PET-OMat-S (machine-learned potential) run on Li₈Sn in I4/mmm finished: unit cell volume (Z = 2) = 340.9 Å³, volume per atom = 18.94 Å³